Simulation summary

Mn3 Os1 V4 (Pmmm, #47); OFR2; volume of the unit cell 96.40 Å³; number of atoms in the cell 8
CuInSnS3 (Cmc21); HSE06+D3; volume of the unit cell (Z = 4) 498.7 Å³
B1 Ge1 Ta2 (P63/mmc, #194); LDA; volume of the unit cell 113.2 Å³; number of atoms in the cell 8
Cu1 Pd1 V3 (I4mm, #107); MACE-MPA-0 (machine-learned potential); volume of the unit cell (Z = 2) 134.9 Å³
Ca2 Mg2 Zn1 (C2/c, #15); r²SCAN; volume of the unit cell (20 atoms) 548.4 Å³; volume per atom 27.42 Å³
Re1 S2 Se2 W1 (Pm, #6); PBE+D3(BJ); volume of the unit cell (Z = 2) 220.5 Å³
Cd1 O6 Sc2 Sn1 (P-6m2, #187); LDA; volume of the unit cell 126.4 Å³; number of formula units Z 1; volume per atom 12.64 Å³
In3 Li2 Mg1 (Pmma, #51); r²SCAN; volume of the unit cell (Z = 2) 248.4 Å³
Bi8Se3 (R-3m); r2SCAN+D4; volume of the unit cell (hexagonal axes, 33 atoms) 1080 Å³
rock-salt SrO (Fm-3m); MACE-MPA-0 (machine-learned potential); volume of the unit cell (Z = 4) 140.4 Å³
Al1 Ga3 N1 Sb3 (Pmm2, #25); PET-MAD-S 1.6 (machine-learned potential); volume of the unit cell (Z = 1) 189.8 Å³; volume per atom 23.72 Å³
α-Sn (Fd-3m, #227); PBEsol; volume of the unit cell (8 atoms) 279.8 Å³; volume per atom 34.98 Å³
Fe1 Zn1 (P4/mmm, #123); vdW-DF-cx; volume of the unit cell 24.31 Å³; number of atoms in the cell 2
C2 Ti1 W1 (Pmm2, #25); r²SCAN; volume of the unit cell (4 atoms) 42.63 Å³
Cr3 Ir1 (Immm, #71); PBEsol; volume of the unit cell 95.88 Å³; number of atoms in the cell 8
C14H10O2 (P-1, #2); r2SCAN+rVV10; volume of the unit cell (52 atoms) 474.2 Å³; volume per atom 9.120 Å³
Nb2MoN3 (Cmcm); LDA; volume of the unit cell (Z = 4) 241.3 Å³
S3 Se2 Te1 W3 (Cm, #8); r2SCAN+D3(BJ); volume of the unit cell 362.6 Å³; number of formula units Z 2; volume per atom 20.14 Å³
Cd4 S1 Se2 Te1 (R3m, #160); r²SCAN; volume of the unit cell (hexagonal axes) 706.6 Å³; number of formula units Z 3
CdHgS2 (P3m1); PBE; volume of the unit cell (4 atoms) 106.3 Å³
Pd1 Pt5 (P4/mmm, #123); PET-OMat-S (machine-learned potential); volume of the unit cell 93.31 Å³; number of formula units Z 1
Co2 N1 (P-31m, #162); PBEsol; volume of the unit cell (Z = 3) 78.43 Å³
rhombohedral perovskite CsGeI3; PBE+D3; volume of the unit cell (hexagonal axes, Z = 3) 627.6 Å³
O3 Pb1 Sn1 (I4/m, #87); PBE; volume of the unit cell (40 atoms) 720.0 Å³; volume per atom 18.00 Å³
Ga1 In3 P4 (P-43m, #215); PBEsol; volume of the unit cell 191.8 Å³; number of atoms in the cell 8; volume per atom 23.98 Å³
Fe1 Rh1 Zr4 (I422, #97); PET-OMat-S (machine-learned potential); volume of the unit cell 233.4 Å³; number of formula units Z 2
LiYAuTl (F-43m); LDA; volume of the unit cell (Z = 4) 305.0 Å³
Mo4 O19 Sr7 (C2/m, #12); r²SCAN; volume of the unit cell (Z = 2) 789.0 Å³; volume per atom 13.15 Å³
Ge2 Sb1 Sc1 Te5 (P3m1, #156); rev-vdW-DF2; volume of the unit cell (9 atoms) 262.4 Å³
Ti2TaVC4 (P2/m); PET-OMat-S (machine-learned potential); volume of the unit cell (8 atoms) 81.49 Å³
sulvanite Cu3NbSe4 (P-43m, #215); rVV10; volume of the unit cell 185.5 Å³; number of atoms in the cell 8
Hf4 S12 Sn1 Ti1 (P-1, #2); r2SCAN+D3(BJ); volume of the unit cell 394.3 Å³; number of formula units Z 1